formula, symmetry, method, remark, result
O₂Si, "Pna2₁, orthorhombic", non-SCC DFTB (tight binding), -, cell volume 167.2 Å³; number of formula units Z 4
HfSe₂, "P2₁/c, monoclinic", r²SCAN, -, cell volume 279.8 Å³; number of atoms in the cell 12; volume per atom 23.32 Å³
Al₂CaO₁₆Si₆, "P1, triclinic", r²SCAN, -, cell volume (Z = 1) 352.0 Å³
FePd₉Ti₂, "P4/mmm, tetragonal", HSE06, -, cell volume 175.6 Å³; number of atoms in the cell 12; volume per atom 14.64 Å³
AsFSr, "Cmcm, orthorhombic", PBEsol, doubtful: it relaxed to a cell whose proportions differ from the given one's by over 8%, cell volume (Z = 4) 241.7 Å³
Bi₄CdK₄Sr₃, "I4̄2m, tetragonal", r²SCAN, -, cell volume (24 atoms) 1030 Å³; volume per atom 42.92 Å³
BaRhSi₃, "I4mm, tetragonal", AM05, -, cell volume 188.6 Å³; number of atoms in the cell 10
AgBrCuI, "R3m, rhombohedral", r2SCAN+rVV10, -, "cell volume (hexagonal axes, 12 atoms) 310.4 Å³"
Rh2O3(II)-type Ga₂O₃, -, PET-MAD-S 1.6 (machine-learned potential), -, cell volume 188.0 Å³; number of atoms in the cell 20
VSiC2, P63mc, PET-OMat-S (machine-learned potential), -, cell volume 88.56 Å³; number of atoms in the cell 8; volume per atom 11.07 Å³
CaO₃Ta, "Pm3̄m, cubic", r²SCAN, -, cell volume 63.91 Å³; number of formula units Z 1
BiSe₂, "P1̄, triclinic", rVV10, -, cell volume (Z = 2) 184.3 Å³